DFT results

| Compound | Symmetry | Case | Theory | Remark | Total-energy difference E − E_Pmmn [meV per atom] |
|---|---|---|---|---|---|
| Au2InSn | Pmmn | started as P21/m | optB88-vdW | doubtful: it includes the strain energy of another functional's geometry | -0.020 |